| Crystal | Space group | Method | Result |
|---|---|---|---|
| Ag₃Hf₂F₁₄ | C2/m, No. 12 | DFT-r2SCAN | unit cell volume 570.8 Å³; number of formula units Z 2; volume per atom 15.02 Å³ |
| Y166 | P6/mmm, No. 191 | CHGNet 0.3.0 (machine-learned potential) | conventional cell volume 232.6 Å³; number of atoms in the cell 13 |
| ZnAlAsSe | Pmn21 | DFT-r2SCAN | volume of the unit cell (Z = 2) 182.2 Å³; volume per atom 22.78 Å³ |
| Co2Ni3Pt5Cu6 | P1 | DFT-r2SCAN | cell volume (16 atoms) 202.7 Å³ |
| HfCoSi₂ | Pmma, No. 51 | SevenNet-l3i5 (machine-learned potential) | conventional cell volume 120.5 Å³; number of atoms in the cell 8 |
| LiPbBr3 | R3c | r2SCAN+rVV10 | unit cell volume (hexagonal axes, 30 atoms) 859.5 Å³; volume per atom 28.65 Å³ |
| Fe5CoNi4 | C2/m | PET-OMat-S (machine-learned potential) | unit cell volume 224.3 Å³; number of formula units Z 2 |
| Ge₂SbPO | Cm, No. 8 | DFT-PBEsol | conventional cell volume 871.2 Å³; number of atoms in the cell 40 |
| Li₃Cr₂VO₆ | C2/m, No. 12 | DFT-r2SCAN | volume of the unit cell (24 atoms) 209.3 Å³ |
| CaMnCl₄ | P2/m, No. 10 | DFT (LDA) | cell volume V 135.9 Å³; number of atoms in the cell 6 |
| LaYSc₂O₆ | P4/mmm, No. 123 | RPBE | cell volume (10 atoms) 136.0 Å³; volume per atom 13.60 Å³ |
| ZrCo₂Sb₂ | P-3m1, No. 164 | DFT-r2SCAN | unit-cell volume (5 atoms) 91.12 Å³; volume per atom 18.22 Å³ |
| YMn₂Ge₂ | I4/mmm, No. 139 | DFT-r2SCAN | unit-cell volume (10 atoms) 181.0 Å³ |
| CeFeRuB₆ | Imm2, No. 44 | DFT-r2SCAN | conventional cell volume 169.9 Å³; number of atoms in the cell 18 |
| In₂CaF₄ | I4/mmm, No. 139 | rev-vdW-DF2 | cell volume 243.5 Å³; number of atoms in the cell 14 |
| AgMoF₆ | P-1, No. 2 | r2SCAN+U | conventional cell volume (8 atoms) 124.0 Å³; volume per atom 15.50 Å³ |